First-principles data

- Sc₅Ge₃ [I4/mcm, tetragonal]: DFT (r2SCAN) mean Bader basin volume (Sc) 13.3 Å³, mean Bader basin volume (Ge) 30.8 Å³
- MnPdCuAu [I4̄m2, tetragonal]: DFT (r2SCAN) mean Bader basin volume (Mn) 10.7 Å³, mean Bader basin volume (Pd) 16.6 Å³, mean Bader basin volume (Cu) 11.9 Å³, mean Bader basin volume (Au) 19.2 Å³
- Pu₂BrCl₈ [P1̄, triclinic]: r2SCAN+rVV10 mean Bader basin volume (Pu) 18.0 Å³, mean Bader basin volume (Br) 30.7 Å³, mean Bader basin volume (Cl) 30.7 Å³
- LaPtGaAl2 [I4mm]: DFT (r2SCAN) mean Bader basin volume (La) 22.1 Å³, mean Bader basin volume (Pt) 34.2 Å³, mean Bader basin volume (Ga) 23.9 Å³, mean Bader basin volume (Al) 10.1 Å³
- KNaPdCl₆ [P312, trigonal]: r2SCAN+rVV10 mean Bader basin volume (K) 21.7 Å³, mean Bader basin volume (Na) 8.9 Å³, mean Bader basin volume (Pd) 12.6 Å³, mean Bader basin volume (Cl) 32.7 Å³
- CrFe [Cmme, orthorhombic]: DFT (r2SCAN) mean Bader basin volume (Cr) 11.2 Å³, mean Bader basin volume (Fe) 11.6 Å³
- Hf₂Co₃Zn [R3̄m, rhombohedral]: DFT (r2SCAN) mean Bader basin volume (Hf) 14.4 Å³, mean Bader basin volume (Co) 14.3 Å³, mean Bader basin volume (Zn) 14.2 Å³
- MgZr₂In₃ [Cmmm, orthorhombic]: DFT (r2SCAN) mean Bader basin volume (Mg) 7.1 Å³, mean Bader basin volume (Zr) 18.9 Å³, mean Bader basin volume (In) 28.6 Å³
- Nb₄Fe₂In₅ [P2/m, monoclinic]: DFT (r2SCAN) mean Bader basin volume (Nb) 16.8 Å³, mean Bader basin volume (Fe) 14.0 Å³, mean Bader basin volume (In) 22.1 Å³
- Ni₂Rh₉Pt [P4/mmm, tetragonal]: DFT (r2SCAN) mean Bader basin volume (Ni) 10.4 Å³, mean Bader basin volume (Rh) 13.9 Å³, mean Bader basin volume (Pt) 15.6 Å³
- NaNb₄(PO₄)₆ [R3̄, rhombohedral]: DFT (r2SCAN) mean Bader basin volume (Na) 9.6 Å³, mean Bader basin volume (Nb) 9.9 Å³, mean Bader basin volume (P) 2.8 Å³, mean Bader basin volume (O) 16.6 Å³
- olshanskyite (Ca₂[B₃O₃(OH)₆](OH)·3H₂O): DFT (r2SCAN) mean Bader basin volume (Ca) 11.7 Å³, mean Bader basin volume (H) 1.8 Å³, mean Bader basin volume (B) 1.2 Å³, mean Bader basin volume (O) 15.1 Å³
- LaBi₄Fe₅O₁₅ [P1, triclinic]: r2SCAN+U mean Bader basin volume (La) 17.9 Å³, mean Bader basin volume (Bi) 17.6 Å³, mean Bader basin volume (Fe) 7.6 Å³, mean Bader basin volume (O) 12.3 Å³
- C₁₃H₉Cl₂N₅ [P1̄, triclinic]: r2SCAN+rVV10 mean Bader basin volume (C) 10.1 Å³, mean Bader basin volume (H) 6.0 Å³, mean Bader basin volume (N) 13.0 Å³, mean Bader basin volume (Cl) 29.8 Å³
- olivine-type Mg₂SiS₄: DFT (r2SCAN) mean Bader basin volume (Mg) 5.8 Å³, mean Bader basin volume (Si) 5.7 Å³, mean Bader basin volume (S) 30.7 Å³
- ZrSnS2 [R-3m]: DFT (r2SCAN) mean Bader basin volume (Zr) 12.6 Å³, mean Bader basin volume (Sn) 31.7 Å³, mean Bader basin volume (S) 26.0 Å³